Simulation summary

| Crystal | Symmetry | System | Method | Remark | Result | measured |
|---|---|---|---|---|---|---|
| BaF2(111)/LaSeF(10-12) interface, coincidence cell 2 | - | - | r2SCAN+rVV10 | - | ideal work of separation 0.724 J/m2; shortest interatomic distance across the interface 2.37 Å; interfacial dipole energy -0.899 eV | - |
| La2MoO12Te3 | Pnma, No. 62 | - | r2SCAN | - | shear modulus μ 23.7 GPa; elastic modulus (E) 61.9 GPa; ν 0.30; volumetric mass density 5.35 g/cm3; incompressibility K 51.6 GPa; universal elastic anisotropy index 0.30 | - |
| C11H11Cl2N3O3 | P-1, No. 2 | - | r2SCAN+rVV10 shifted to the HSE06 gap | - | refractive index n (λ → ∞) 1.81; electronic dielectric constant 3.27; refractive index at a wavelength of 589 nm 1.88; long-wavelength refractive-index anisotropy 0.524; birefringence (λ = 589 nm) 0.633; V-number 14 | - |
| Zr_Ni at the A-type NiSi2(111)/Si(111) interface | - | 1.95×10¹⁴ per cm² | HSE06 | another sort of site lies lower; an idealized interface; the same calculation in r2SCAN failed its lab check | energy of an interstitial at the interface relative to the main interface site -0.91 eV; energy difference ΔE (Ni site in the 2nd NiSi2 atomic plane minus main interfacial site) 0.00 eV; ΔE (substituting for Ni in bulk NiSi2, relative to the main interface site) 0.66 eV | - |
| HfN2NbTi2 | Pm, No. 6 | - | PET-MAD-S 1.6 (machine-learned potential) | - | lowest optical phonon frequency at Γ (imaginary shown as negative) 115.9 cm-1 | - |
| LiSbSr | Pnma, No. 62 | - | r2SCAN+rVV10 shifted to the HSE06 gap | - | refractive index at 589 nm for light polarized along a 3.61; refractive index nb at 589 nm 3.65; RI at 589 nm (along c) 3.60 | - |
| C10H9Cl2NO3 | P-1, No. 2 | - | r2SCAN + SOC | - | valence-band spin splitting Δv 0.00 meV; linear-in-k valence-band spin-splitting parameter 0.00 eV Å; spin splitting of the conduction band 0.00 meV; CB spin-splitting coefficient α 0.00 eV Å | - |
| BMo2Si | P63/mmc, No. 194 | - | r2SCAN | - | basal-plane ρe-ph at 300 K 30.23 micro-ohm cm; c-axis ρe-ph at 300 K 26.00 micro-ohm cm; λe-ph 0.590; average distance an electron travels between collisions at 300 K 4.765 nm | - |
| BInO2 | P41, No. 76 | - | r2SCAN | - | per-atom electron population of the occupied O(2p) states 4.9; barycentre of the filled part of the O 2p band referenced to the valence band edge Ev -5.08 eV | - |
| Ag2Cl5La | C2/c, No. 15 | - | r2SCAN+rVV10 | - | electron effective mass along the b axis 0.57 m₀; me* at 3° from [101] 0.65 m₀; me* at 19° from [10−1] 0.86 m₀ | - |
| SiVZr | P4/nmm, No. 129 | - | r2SCAN | - | r2SCAN resistivity of a square wire of width 8 nm at 300 K, including any spin-orbit correction 32.1 micro-ohm cm; r2SCAN Drude scattering time τ of electrons at 300 K, including any SOC correction 20.3 fs; electrical resistivity due to phonon scattering at 77 K in the Ziman approximation, using r2SCAN with any correction for spin-orbit interaction 1.65 micro-ohm cm; plasma energy ħω_p calculated with r2SCAN, including any SOC shift 3.68 eV; temperature coefficient of resistivity (TCR) due to electron-phonon scattering at 300 K 0.402 % per K; maximum-to-minimum directional resistivity ratio from r2SCAN with any spin-orbit coupling correction 2.31 | - |
| Ge3Si | R3m, No. 160 | +1.5% biaxial strain in the (0001) plane | r2SCAN | - | elastic strain energy 5.791 meV atom⁻¹; average in-plane stress (tensile positive) 2.724 GPa | - |
| Mn2MoO6 | P42/mnm | - | r2SCAN+U | - | saturation magnetisation μ_0M_s 1.00 T; spin polarization at EF 100 % | - |
| Ge2Ta2Ti | P4/mbm, No. 127 | - | PET-MAD-S 1.6 (machine-learned potential) | - | V/N 16.2 Å³/atom | - |
| La7Gd9Si8O40 | P1 | site: La1 | a calculation of Ce³⁺'s light (r2SCAN+U ΔSCF and a learned potential's force constants) | - | width of each of the two Ce³⁺ emission bands at 300 K 335 meV | - |
| C8H20Cl2N2O3Pt | P-1, No. 2 | - | r2SCAN+rVV10 | - | energy separation between the two highest valence bands 0.00 eV | - |
| As4PY5 | I4/m, No. 87 | - | r2SCAN | - | shear modulus μ 58.4 GPa; elastic modulus (E) 142 GPa; ν 0.22; volumetric mass density 5.29 g/cm3; incompressibility K 83.2 GPa; universal elastic anisotropy index 0.41 | - |
| Ba2Br8CeRb | P2/m, No. 10 | - | r2SCAN+U | - | magnetic moment at the Ce site 1.01 Bohr magnetons | - |
| Li2O6TeZr | R3, No. 146 | conduction electrons | r2SCAN + SOC | - | largest ratio of power factor to scattering time at 300 K 12 ×10¹⁰ W/(m K² s); largest ratio of power factor to scattering time at 600 K 32 ×10¹⁰ W/(m K² s); largest ratio of power factor to scattering time at 900 K 53 ×10¹⁰ W/(m K² s) | - |
| GaLa2O6Sc | P21/c, No. 14 | - | r2SCAN | - | energy separation between the two highest valence bands 0.07 eV | - |
| AgBa2NRu | P4/mmm, No. 123 | - | r2SCAN+rVV10 | - | shear modulus μ 30.4 GPa; elastic modulus (E) 78.8 GPa; ν 0.30; volumetric mass density 6.62 g/cm3; incompressibility K 58.0 GPa; universal elastic anisotropy index 3.4 | - |
| Ba3O9PaZr2 | P-3m1, No. 164 | - | r2SCAN | - | saturation magnetisation μ_0M_s 0.048 T; spin polarization at EF 75 % | - |
| Hg3MgTe4 | I-42m, No. 121 | - | HSE06 + SOC | - | conductivity-to-relaxation-time ratio (undoped, a direction, 300 K) 3.7e-05 ×10¹⁸ per Ω m s; conductivity-to-relaxation-time ratio (undoped, a direction, 600 K) 0.018 ×10¹⁸ per Ω m s; conductivity-to-relaxation-time ratio (undoped, a direction, 900 K) 0.17 ×10¹⁸ per Ω m s; intrinsic σ/τ along c at 300 K 3.6e-05 ×10¹⁸ per Ω m s; intrinsic σ/τ along c at 600 K 0.017 ×10¹⁸ per Ω m s; intrinsic σ/τ along c at 900 K 0.16 ×10¹⁸ per Ω m s | - |
| TaW3 | P4/mmm, No. 123 | - | PBEsol + SOC | - | median phonon energy weighted by contribution to the resistivity at 77 K 19 meV | - |
| C6MoSi4W | P3m1, No. 156 | B on the Si site (site 1 of 4), 1 in 16 | BEEF-vdW | - | average DOS within approximately ±0.4 eV of the Fermi level 0.314 states/eV per atom | - |
| La2S5Ti | Pnma, No. 62 | - | r2SCAN | - | rms vibrational amplitude of La in the a direction at 298 K 0.085 Å; rms vibrational amplitude of La in the b direction at 298 K 0.071 Å; root-mean-square displacement of lanthanum along the c axis at 298 K 0.083 Å; rms vibrational amplitude of Ti in the a direction at 298 K 0.078 Å; rms vibrational amplitude of Ti in the b direction at 298 K 0.091 Å; root-mean-square displacement of titanium along the c axis at 298 K 0.080 Å | - |
| Ag3Au4Pd | - | (100) slab, about 10 Å thick ({110} on the underlying tetragonal axes) | optPBE-vdW | - | E_vac − EF 5.00 eV | - |
| Pd | Fm-3m | - | r2SCAN | - | lattice parameter a 3.914 Å; volumetric mass density 11.79 g/cm3; ⟨dNN⟩ 2.768 Å; minimum first-shell distance around Pd 2.768 Å; d_max from Pd to its first coordination shell 2.768 Å | a = 3.881 Å, density 12 g/cm³ (cubic, 293 K) |
| Al4O7Sn | Pmn21, No. 31 | antisite Sn on the Al sublattice, site 4b at 0.24 0.67 0.01 | r2SCAN with HSE06 band edges | - | ZPL for capture of a valence-band hole (initial charge state -1) 2.51 eV; ΔEb (classical, nonradiative hole capture, q = -1) 0.03 eV | - |
| SnSb2 | P-3m1 | (01-11) surface | r2SCAN+rVV10 | - | E_vac − EF 4.26 eV | - |
| AuMgPt2 | I4/mmm, No. 139 | - | r2SCAN | - | R(450 nm) 52 %; R(550 nm) 56 %; R(633 nm) 61 %; R(650 nm) 62 % | - |
| CaF2(111)/GeSb2Te4(0001) | - | - | r2SCAN+rVV10 with HSE06 band edges | - | valence band offset Ev(CaF2) − Ev(GeSb2Te4) -5.53 eV | - |